Calculated properties

HSE06 predicts that SiC2N4 (Pn-3m) (ε_biax = +2% in the (001) plane) has a theoretical energy gap of 5.60 eV.
HSE06 predicts that C15H12N2O2 (P21) has a theoretical energy gap of 3.53 eV.